Calculated properties

formula  space group  system  method  remark  result
monoclinic BaZn2(AsO4)2  P21/c  nitrogen dopant on an oxygen site (NO), Wyckoff position 4e (0.24, 0.08, 0.82), at the chemical potential limit most favorable to the defect  r²SCAN with HSE06 band edges  -  formation energy with Fermi level at valence band top (charge +1) 2.71 eV; formation energy with Fermi level at valence band top (charge 0) 3.75 eV; formation energy with Fermi level at valence band top (charge -1) 6.57 eV
Ta4Co5As5  I-4  P on As's site, site 8g at 0.09 0.21 0.75, in the growth that favours it most  r²SCAN with HSE06 band edges  -  formation energy with Fermi level at valence band top (charge +2) -0.30 eV; formation energy with Fermi level at valence band top (charge +1) -0.16 eV; formation energy with Fermi level at valence band top (charge 0) 0.58 eV
orthorhombic Ba2BiInSe5  Cmc21  indium on the bismuth site (InBi), defect formation energy minimized over growth conditions  r²SCAN+rVV10 with HSE06 band edges  further charges may be stable  formation energy with Fermi level at valence band top (charge 0) 0.27 eV; formation energy with Fermi level at valence band top (charge -1) 2.19 eV; formation energy with Fermi level at valence band top (charge -2) 4.05 eV
Sr3Te2S  I4/mmm  F on S's site, in the growth that favours it most  r²SCAN+rVV10 with HSE06 band edges  further charges may be stable  formation energy with Fermi level at valence band top (charge +1) -1.43 eV; formation energy with Fermi level at valence band top (charge 0) 0.78 eV